Formula	Space group	System	Functional	Remark	Result
U2AcCs3S9	P-3m1, No. 164	-	r2SCAN+rVV10 shifted to the HSE06 gap	-	calculated optical absorption onset relative to Eg 0.17 eV; photon energy at which the direct absorption coefficient reaches 10 μm⁻¹ 1.62 eV; α_dir(589 nm) 30 per μm; ideal solar cell efficiency η (thickness L = 0.5 μm, direct absorption) 27.4 %
pre-perovskite TiPbO3	I4/m, No. 87	Bi_{Pb} defect	r2SCAN with HSE06 band edges	further charges may be stable	full width at half maximum of the emission band at 300 K for hole capture at charge 0 0.57 eV
BaLaMnTe4	P21/m	-	r2SCAN+rVV10	-	magnitude of CQ(La) 20.4 MHz; max. NQR freq. (La) 4.28 MHz; electric field gradient Vzz at Mn 4.58 ×10²¹ V/m²; electric field gradient asymmetry η at the manganese nucleus 0.28; magnitude of CQ(Mn) 36.6 MHz; max. NQR freq. (Mn) 10.8 MHz
InNi2Tm2	Cmmm, No. 65	-	DFT-r2SCAN	metallic, and in good metals electrons carry most of the heat	bulk modulus divided by modulus of rigidity 2.13; longitudinal sound velocity vL 3.86 km s⁻¹; transverse speed of sound 2.08 km s⁻¹; vm 2.32 km s⁻¹; Debye characteristic temperature 257 K; amorphous limit of the lattice thermal conductivity 0.62 W/(m·K)
Ag2O3	Fdd2, No. 43	C_{O} defect, on the 16b lattice site at 0.02, 0.33, 0.12	DFT-HSE06	-	(2+/+) charge transition level above the VBM 0.59 eV; (2+/+) charge transition level below the CBM 1.17 eV
(110)-oriented PdCd20Se21 surface	C2/m, No. 12	-	DFT-r2SCAN	-	E_surf 0.39 J m⁻²
PdNi3TiZr2As4	Pm, No. 6	conduction electrons	r2SCAN+SOC	The undoped crystal's own electrons and holes change the coefficient by 10 μV/K or more up to 10²¹ per cm³ at 300 K, up to 10²¹ at 600 K and up to 10²¹ at 900 K, and the second set's often at heavier doping and lower temperature too. Those values hang on the overlap, and on giving electrons and holes the same relaxation time. r2SCAN can close a real gap. HSE06 gives these bands no gap	peak τ-scaled power factor σS²/τ at 300 K 8.4 ×10¹⁰ W/(m K² s); peak τ-scaled power factor σS²/τ at 600 K 9.3 ×10¹⁰ W/(m K² s); peak τ-scaled power factor σS²/τ at 900 K 5.7 ×10¹⁰ W/(m K² s)
PtMn3	I4/mmm, No. 139	-	r2SCAN+SOC	-	MAE per unit volume 6.46 MJ/m³; magnetic anisotropy energy (MAE) 0.78 meV per magnetic atom
P2Se5	C2/m, No. 12	-	DFT (LDA)	-	calculated band gap 0.00 eV
Co6MnSc5	Immm, No. 71	-	r2SCAN+SOC	-	MAE per unit volume 0.075 MJ/m³; magnetic anisotropy energy (MAE) 0.012 meV per magnetic atom; magnetic hardness parameter κ 0.85; theoretical maximum energy product 26 kJ/m³; spin magnetization 0.36 T
Sn2Mn3Se2	R-3m, No. 166	-	DFT-r2SCAN	-	shear modulus μ 28.9 GPa; Young's modulus 71.7 GPa; Poisson's coefficient ν 0.24; density ρ 6.46 g/cm3; bulk modulus (K) 44.3 GPa; universal anisotropy index (5G_V/GR + KV/KR − 6) 0.20
amorphous indium hafnium silicon oxide (In0.59Hf0.24Si0.17O1.705)	-	-	r2SCAN+rVV10	a learned potential made the glass	constant-volume specific heat (harmonic approximation, 100 K) 0.157 J/(g K); constant-volume specific heat (harmonic approximation, 150 K) 0.228 J/(g K); constant-volume specific heat (harmonic approximation, 200 K) 0.282 J/(g K); constant-volume specific heat (harmonic approximation, 250 K) 0.323 J/(g K); constant-volume specific heat (harmonic approximation, 300 K) 0.354 J/(g K); constant-volume specific heat (harmonic approximation, 400 K) 0.394 J/(g K)
Ca4P2O	I4/mmm, No. 139	-	r2SCAN+SOC	-	intrinsic a-axis conductivity per unit relaxation time (σa/τ) at T = 900 K 0.00034 ×10¹⁸ per Ω m s; ratio of c-axis electrical conductivity to relaxation time at 900 K without doping 0.00014 ×10¹⁸ per Ω m s
Al2InSb3	Cc, No. 9	-	GW (G0W0@r2SCAN)	-	calculated direct gap Eg^dir 1.77 eV; quasiparticle residue at the top of the valence band 0.77; quasiparticle residue at the bottom of the conduction band 0.78; calculated fundamental gap including spin–orbit effects 1.56 eV; calculated lowest direct bandgap including spin-orbit interaction 1.56 eV
Al2MgO4 spinel	Fd-3m, No. 227	V_{O} defect, optimal growth conditions for forming the defect	r2SCAN with HSE06 band edges	further charges may be stable	formation energy (charge +2, Fermi level at VBM) -5.97 eV; formation energy (charge +1, Fermi level at VBM) -2.56 eV; formation energy (charge 0, Fermi level at VBM) 1.61 eV
AgCo2Si2	P4/mbm, No. 127	-	DFT-PBEsol	without LO-TO splitting	highest-frequency Γ mode without LO–TO splitting 423 cm-1
PtMgLiSb	F-43m, No. 216	-	DFT-r2SCAN	-	number of electrons in occupied 5d states per Pt atom 9.3; platinum 5d band centre (filled states only, Fermi level at zero) -4.45 eV; number of electrons in occupied 5s states per Sb atom 1.7; antimony 5s band centre (filled states only, Fermi level at zero) -11.06 eV; number of electrons in occupied 5p states per Sb atom 4.2; antimony 5p band centre (filled states only, Fermi level at zero) -4.76 eV
C18H14BrN3O2	P-1, No. 2	-	DFT-HSE06	-	calculated band gap 2.34 eV
CrMo4	I4/m, No. 87	-	DFT-r2SCAN	-	magnitude of CQ(Cr) 5.56 MHz; max. NQR freq. (Cr) 2.78 MHz
ScW2	P63/mmc	-	DFT-r2SCAN	-	shear modulus μ 61.7 GPa; Young's modulus 167 GPa; Poisson's coefficient ν 0.35; density ρ 12.4 g/cm3; bulk modulus (K) 187 GPa; universal anisotropy index (5G_V/GR + KV/KR − 6) 0.14
NpInK2Cl6	C2/m, No. 12	-	r2SCAN+U	-	E above hull 74 meV atom⁻¹; density ρ 3.11 g/cm3
MnPt12In3	P4/mmm	-	r2SCAN+SOC	-	MAE per unit volume -0.70 MJ/m³; magnetic anisotropy energy (MAE) -1.1 meV per magnetic atom; spin magnetization 0.20 T
(111)-oriented GaZn2Nb surface	P42/mmc, No. 131	-	DFT-r2SCAN	-	workfunction 4.25 eV
Sn2Pd3Te2	P21/c, No. 14	-	DFT-r2SCAN	-	formation energy per atom -0.39 eV atom⁻¹